Task: estimate the HSE06 result for Zr3Ti5N4 in Imm2.
Answer: volume of the conventional unit cell 324.5 Å³ and number of atoms in the cell 24

Q: What does r2SCAN+rVV10 give for rocksalt ytterbium monoxide?
A: The volume of the conventional unit cell (8 atoms) is 107.0 Å³ and the volume per atom is 13.37 Å³.

Q: What does r2SCAN-L give for Ru₅Pt₃ in P6̄m2?
A: The volume of the conventional unit cell (8 atoms) is 116.3 Å³.

Q: What does r2SCAN+rVV10 give for Ge2S3 in Pnma?
A: The volume of the conventional unit cell is 412.5 Å³ and the number of formula units Z is 4.

Task: estimate the r2SCAN result for Ag₂HgSiTe₄ in I4̄2m.
Answer: volume of the conventional unit cell 505.7 Å³ and number of formula units Z 2

Q: What does r2SCAN give for Cs₂NaLuH₆ in Fm3̄m?
A: The volume of the conventional unit cell (40 atoms) is 763.2 Å³.

Q: What does PBE0 give for Na₂MnGe₂Se₆ in I4/mcm?
A: The volume of the conventional unit cell is 1239 Å³, the number of formula units Z is 4 and the volume per atom is 28.17 Å³.

Q: What does LDA+U give for Er₂BiN₂ in I4/mmm?
A: The volume of the conventional unit cell is 180.3 Å³ and the number of formula units Z is 2.

Task: estimate the r2SCAN result for TaPd9In2 in P4/mmm.
Answer: volume of the conventional unit cell (12 atoms) 188.6 Å³ and volume per atom 15.72 Å³

Task: estimate the HSE06 result for ordered In₀.₇₅Ga₀.₂₅S in Cmcm.
Answer: volume of the conventional unit cell (32 atoms) 861.4 Å³ and volume per atom 26.92 Å³

Q: What does r2SCAN+rVV10 give for Tb2Mg in I4/mmm?
A: The volume of the conventional unit cell (Z = 2) is 173.0 Å³.

Task: estimate the r2SCAN+U result for Mg₆VO₈ in Fm3̄m.
Answer: volume of the conventional unit cell (Z = 4) 592.8 Å³

Task: estimate the r2SCAN+rVV10 result for MnGa₂ in Cmmm.
Answer: volume of the conventional unit cell 89.64 Å³, number of formula units Z 2 and volume per atom 14.94 Å³

Task: estimate the PBEsol result for Pd₂Ni₃Sn₂ in R3̄m.
Answer: volume of the conventional unit cell (hexagonal axes) 301.5 Å³ and number of formula units Z 3

Task: estimate the SOGGA result for CaMgH₂N₂ in Pnnm.
Answer: volume of the conventional unit cell (Z = 2) 110.9 Å³ and volume per atom 9.240 Å³

Q: What does HISS give for CaCrOS in Cmc21?
A: The volume of the conventional unit cell is 290.8 Å³, the number of atoms in the cell is 16 and the volume per atom is 18.18 Å³.